First-principles data

## CsTbZnSe3 (#63), Er substituting for Tb (Er_Tb), in the growth that favours it most
r2SCAN+rVV10 with HSE06 band edges results
defect formation energy at the valence band maximum (q = +2): 0.78 eV
defect formation energy at the valence band maximum (q = 0): 0.02 eV

## CdSc2Se4 (Fd-3m), Se on Cd's site, in the growth that favours it most
r2SCAN+rVV10 with HSE06 band edges results
remark: further charges may be stable
defect formation energy at the valence band maximum (q = +2): 0.79 eV
defect formation energy at the valence band maximum (q = +1): 0.96 eV
defect formation energy at the valence band maximum (q = 0): 1.18 eV

## CsAgO (#139), Cs vacancy (V_Cs), in the growth that favours it most
r2SCAN+rVV10 with HSE06 band edges results
remark: further charges may be stable
defect formation energy at the valence band maximum (q = 0): 2.20 eV
defect formation energy at the valence band maximum (q = -1): 2.83 eV

## rhombohedral Ca3SiO5, La substituting for Ca (La_Ca), site 9b at 0.17 0.83 0.78, in the growth that favours it most
r2SCAN with HSE06 band edges results
remark: further charges may be stable; The perfect crystal gains by a distortion that a defect or a carrier set off in another calculation, so it is probably unstable at 0 K, and these numbers are for the undistorted form
defect formation energy at the valence band maximum (q = +1): -3.01 eV
defect formation energy at the valence band maximum (q = -1): 6.46 eV

## ErMoO4Cl (#12), Mg substituting for Er (Mg_Er), in the growth that favours it most
r2SCAN with HSE06 band edges results
defect formation energy at the valence band maximum (q = +1): 1.85 eV
defect formation energy at the valence band maximum (q = 0): 2.15 eV
defect formation energy at the valence band maximum (q = -1): 3.23 eV

## TbBi2O4Br (#123), O-on-Br antisite (O_Br), in the growth that favours it most
r2SCAN with HSE06 band edges results
remark: further charges may be stable
defect formation energy at the valence band maximum (q = +1): 0.95 eV
defect formation energy at the valence band maximum (q = -1): 2.60 eV

## monoclinic LaVO4, vanadium vacancy (Vac_V), in the growth that favours it most
r2SCAN with HSE06 band edges results
defect formation energy at the valence band maximum (q = +2): 0.09 eV
defect formation energy at the valence band maximum (q = +1): 2.26 eV
defect formation energy at the valence band maximum (q = 0): 4.58 eV
defect formation energy at the valence band maximum (q = -1): 7.38 eV
defect formation energy at the valence band maximum (q = -2): 10.14 eV

## AcSF (#129), O substituting for F (O_F), in the growth that favours it most
r2SCAN with HSE06 band edges results
defect formation energy at the valence band maximum (q = -1): 1.53 eV